Simulation summary

According to r2SCAN, VLiRb₂O₄ (space group #36) has a volume of the unit cell (32 atoms) of 539.2 Å³.